formula; theory; remark; result
orthorhombic YCrO₃(100)/cubic InP(110) interface; r²SCAN+rVV10; -; "work of separation 0.77 J/m²; shortest film–substrate distance 1.67 angstrom; interface dipole (ID) 0.00 eV"
Mn5Si3-type Ti₅Si₃(101̄0)/cubic PbS(110) interface; r²SCAN+rVV10; this method failed a lab check: work of separation; work of separation 2.58 J/m²